DFT results

tetragonal Y4Ga2N [I4/mmm, #139] by LDA -> volume of the conventional unit cell 305.1 Å³, number of atoms in the cell 14
monoclinic Rh2CuAl5 [Pm, #6] by rSCAN -> volume of the conventional unit cell (Z = 1) 111.9 Å³, volume per atom 13.99 Å³
cubic elemental tin [Pm-3m, #221] by SCAN -> volume of the conventional unit cell 28.38 Å³, number of atoms in the cell 1
cubic MgZnAl4O8 [F-43m, #216] by PET-OMAD-S (machine-learned potential) -> volume of the conventional unit cell 532.3 Å³, number of atoms in the cell 56, volume per atom 9.505 Å³
Pt4Al2P3I3 [P3m1] by PET-OMAD-S (machine-learned potential) -> volume of the conventional unit cell 247.2 Å³, number of atoms in the cell 12
orthorhombic Y2Pt4Ga3 [Cmce, #64] by r²SCAN -> volume of the conventional unit cell (Z = 4) 640.8 Å³
monoclinic Hf2CN [Pm, #6] by r²SCAN -> volume of the conventional unit cell (Z = 3) 143.8 Å³, volume per atom 11.98 Å³
cubic silicon(IV) oxide [I-43m, #217] by r²SCAN -> volume of the conventional unit cell 675.4 Å³, number of atoms in the cell 36, volume per atom 18.76 Å³